{"formula": "type-I clathrate Cu₃Ba₄Ge₂₀", "xc": "LAK", "cell volume V [Å³]": 1291, "number of formula units Z": 2}
{"formula": "intermetallic ZrTlAl₂", "sg": "P4/mmm", "xc": "MACE-MPA-0 (machine-learned potential)", "conventional cell volume [Å³]": 76.55, "number of atoms in the cell": 4}
{"formula": "Zr2As3PS12", "sg": "Pm", "xc": "r2SCAN", "unit cell volume (Z = 1) [Å³]": 485.4, "volume per atom [Å³]": 26.97}
{"formula": "intermetallic RuIr", "sg": "P-6m2", "xc": "PBEsol", "conventional cell volume (Z = 1) [Å³]": 27.36, "volume per atom [Å³]": 13.68}
{"formula": "TlCd₂InCl₆ (thallium cadmium indium chloride)", "sg": "C2/c", "xc": "r2SCAN+rVV10", "conventional cell volume (40 atoms) [Å³]": 1119}
{"formula": "In4Al3Sb6As", "sg": "R3m", "xc": "LDA", "volume of the conventional unit cell (hexagonal axes) [Å³]": 1282, "number of atoms in the cell": 42, "volume per atom [Å³]": 30.51}
{"formula": "LiPtGa2", "sg": "Fm-3m", "xc": "PBE", "volume of the conventional unit cell [Å³]": 235.5, "number of atoms in the cell": 16}
{"formula": "intermetallic SrTh₃Al₈", "sg": "Pmmn", "xc": "r2SCAN", "conventional cell volume [Å³]": 1162, "number of atoms in the cell": 48, "volume per atom [Å³]": 24.20}
{"formula": "SnGe₂C", "sg": "P3m1", "xc": "rev-vdW-DF2", "cell volume (4 atoms) [Å³]": 74.91, "volume per atom [Å³]": 18.73}
{"formula": "intermetallic LiPb", "sg": "Pmmn", "xc": "PBEsol", "unit cell volume [Å³]": 92.22, "number of atoms in the cell": 4}
{"formula": "intermetallic V₄Ni", "sg": "C2/m", "xc": "PBEsol", "unit cell volume (Z = 2) [Å³]": 123.1}
{"formula": "AgMnTeO6", "sg": "P-31c", "xc": "r2SCAN", "cell volume V (Z = 2) [Å³]": 211.1, "volume per atom [Å³]": 11.73}
{"formula": "CeRh3", "sg": "Pm-3m", "xc": "PBE", "volume of the unit cell (Z = 1) [Å³]": 66.96}
{"formula": "RbNaCuSb (rubidium sodium copper antimonide)", "sg": "P2₁/m", "xc": "r2SCAN", "volume of the unit cell [Å³]": 234.0, "number of atoms in the cell": 8}
{"formula": "stishovite (SiO₂)", "xc": "BKS (force field)", "volume of the conventional unit cell (6 atoms) [Å³]": 45.75}
{"formula": "CsRbS (cesium rubidium sulfide)", "sg": "P4₂/mmc", "xc": "HSE06", "unit cell volume (Z = 2) [Å³]": 255.7, "volume per atom [Å³]": 42.61}
{"formula": "CaGaAlS4", "sg": "P4/nbm", "xc": "CAM-B3LYP", "volume of the unit cell (Z = 2) [Å³]": 317.4}
{"formula": "Sn₂Zn₂S₃Se", "sg": "Cm", "xc": "PBEsol", "unit cell volume [Å³]": 354.2, "number of formula units Z": 2}
{"formula": "Ba2Ag2PbBi2Te4", "sg": "P-3m1", "xc": "r2SCANh", "cell volume [Å³]": 403.4, "number of atoms in the cell": 11, "volume per atom [Å³]": 36.67}
{"formula": "intermetallic ZrAu₈", "sg": "I4/mmm", "xc": "r2SCAN", "unit-cell volume [Å³]": 324.4, "number of formula units Z": 2}
{"formula": "SnGeSiN₄", "sg": "Cc", "xc": "PBEsol", "volume of the unit cell (Z = 4) [Å³]": 333.1, "volume per atom [Å³]": 11.90}
{"formula": "Zr₂PdC (zirconium palladium carbide)", "sg": "Cmcm", "xc": "PBEsol", "conventional cell volume [Å³]": 249.9, "number of formula units Z": 4, "volume per atom [Å³]": 15.62}
{"formula": "MgNb₂Si (magnesium niobium silicide)", "sg": "P4bm", "xc": "r2SCAN", "cell volume (Z = 12) [Å³]": 868.8}
{"formula": "Zr₃O₃N₂", "sg": "P-1", "xc": "PBEsol", "cell volume V [Å³]": 225.3, "number of atoms in the cell": 16}
{"formula": "BaVReO7", "sg": "P21", "xc": "r2SCAN", "unit cell volume (20 atoms) [Å³]": 327.6}
{"formula": "intermetallic Cr₃Co₃Ir₂", "sg": "P-6m2", "xc": "PET-MAD-S 1.6 (machine-learned potential)", "cell volume (8 atoms) [Å³]": 92.73, "volume per atom [Å³]": 11.59}
{"formula": "rock-salt HfN", "sg": "Fm-3m", "xc": "revPBE", "volume of the unit cell [Å³]": 94.73, "number of atoms in the cell": 8}
{"formula": "SnSi₄Ge₂C₃", "sg": "Cm", "xc": "PET-OMAD-S (machine-learned potential)", "cell volume V [Å³]": 301.8, "number of formula units Z": 2}
{"formula": "BAsO₃", "sg": "Pbcm", "xc": "r2SCAN+rVV10", "cell volume V (20 atoms) [Å³]": 246.0, "volume per atom [Å³]": 12.30}
{"formula": "fcc Ag", "xc": "PBE", "cell volume V [Å³]": 71.19, "number of atoms in the cell": 4}
{"formula": "TiScSbO₆", "sg": "Pbcn", "xc": "r2SCAN+rVV10", "volume of the conventional unit cell [Å³]": 399.6, "number of atoms in the cell": 36}
{"formula": "GeSn₆C", "sg": "P3m1", "xc": "HSE12s", "cell volume [Å³]": 226.8, "number of formula units Z": 1, "volume per atom [Å³]": 28.34}